Crystal & Space group & Method & Result \\
\hline
C$_{20}$H$_{16}$Cd$_{2}$N$_{10}$O$_{16}$ & P$\bar{1}$, no. 2 & r2SCAN+rVV10 & m$_{dh}$* 13 m_e; N$_{V}$ (300 K) 1.1e+21 cm⁻³; energy offset between the first and second valence bands 0.09 eV \\
BiUSe4 & C2/m & r2SCAN+rVV10 & m$_{dh}$* 4.6 m_e; N$_{V}$ (300 K) 2.5e+20 cm⁻³; spacing between the uppermost valence band and the next one of like spin 0.00 eV \\
ordered Cd$_{0.5}$Zn$_{0.5}$Cl$_{2}$ & C2/m, no. 12 & r2SCAN+rVV10 & m$_{dh}$* 10 m_e; N$_{V}$ (300 K) 8.1e+20 cm⁻³; energy offset between the first and second valence bands 0.00 eV \\
MnNBr$_{3}$ & C2/m, no. 12 & r2SCAN+U+rVV10 & m$_{dh}$* 9.4 m_e; N$_{V}$ (300 K) 7.3e+20 cm⁻³; spacing between the uppermost valence band and the next one of like spin 0.13 eV \\
PdHfSe2 & P21/c & r2SCAN+rVV10 & m$_{dh}$* 0.83 m_e; N$_{V}$ (300 K) 1.9e+19 cm⁻³; energy offset between the first and second valence bands 0.27 eV \\